TaOSe (P21/c) | r2SCAN+rVV10 | d_NN(Ta–O) 1.97 Å | d_NN(Ta–Se) 2.53 Å
Cs2CuMoS4 (Fddd) | r2SCAN+rVV10 | effective mass of electrons along the crystallographic a axis 2.2 m₀ | electron m* (∥ b) 3.7 m₀ | electron effective mass along c 3.9 m₀
Lu3B5O12 (Pmna) | r2SCAN meta-GGA | Fröhlich polaron coupling constant α_e of conduction-band electrons 2.64 | Fröhlich polaron binding energy for electrons 226.6 meV | Fröhlich polaron mass for electrons 1.822 m₀ | optical dielectric constant entering the Fröhlich polaron model 3.44 | static relative permittivity ε_s entering the polaron model 9.8 | mean longitudinal optical phonon energy ħω_LO 83 meV
B2 ZrRu | PET-OMAD-S (machine-learned potential) | polycrystalline shear modulus in the Voigt-Reuss-Hill approximation 77.20 GPa | Young's modulus (Voigt–Reuss–Hill average) 203.2 GPa | C11 331.9 GPa | C12 109.8 GPa | C44 60.30 GPa | highest zone-center phonon frequency of the computed cell 225.2 1/cm
Nb3CuC (Cmcm) | r2SCAN meta-GGA | d_NN(Nb–C) 2.18 Å | d_NN(Nb–Cu) 2.60 Å
Ti5Au2C3 (R-3m) | r2SCAN meta-GGA | reflectance at 450 nm 49 % | reflectance at 550 nm 50 % | reflectance at 633 nm 47 % | reflectance at 650 nm 46 %
Ba3Pt7Ag2 (R-3m) | r2SCAN meta-GGA | real part of the dielectric constant at a wavelength of 633 nm -0.55 | imaginary part of the dielectric constant at a wavelength of 633 nm 26
Ta5RuPt4 (P4/mmm) | r2SCAN meta-GGA | ρλ along the worst axis 20.3 ×10⁻¹⁶ Ω m²